DFT results

PET-OMAD-S (machine-learned potential) gives N₂NbV (P3m1) a cell volume V (Z = 1) of 46.41 Å³.
r²SCAN+rVV10 gives MnTe₃TlZr (Cmcm) a cell volume V of 692.4 Å³, a number of atoms in the cell of 24 and a volume per atom of 28.85 Å³.
r2SCAN meta-GGA predicts that CGa₆Hf₁₀ (P3̄1m) has a cell volume V of 312.6 Å³, a number of formula units Z of 1 and a volume per atom of 18.39 Å³.
HSE06 hybrid DFT gives Hf₄O₁₃Ta₂ (P1) a cell volume V of 399.0 Å³ and a number of atoms in the cell of 38.
LAK gives SiTa (Cmmm) a cell volume V (4 atoms) of 63.69 Å³.
r²SCAN+rVV10 gives CoTaW₆ (P4/mmm) a cell volume V (8 atoms) of 124.4 Å³.
RPBE gives H₂TiZr (Pmmm) a cell volume V of 47.28 Å³, a number of formula units Z of 1 and a volume per atom of 11.82 Å³.
GGA-PBEsol gives HfNiSi₄Ti₂ (P4/mmm) a cell volume V (8 atoms) of 112.7 Å³.